Calculated properties

Formula	Symmetry	Method	Birefringence at 589 nm (if below the direct band gap)	Refractive index at 589 nm (for photon energies below the direct gap)
CaAl2Si2-type Mg₂BaAs₂	No. 164	r²SCAN with independent particles and HSE06's gap, at 589 nm	0.095	3.41